DFT results

crystal; space group; theory; result
Ca3P2F; #15; r²SCAN; "electrons per atom (filled shells, P 3p) 4.7; band centre from the valence band top (filled shells, P 3p) -1.43 eV; electrons per atom (filled shells, F 2p) 5.8; band centre from the valence band top (filled shells, F 2p) -6.46 eV"
Sr3Ac2UP6; #12; HSE; calculated band gap 1.32 eV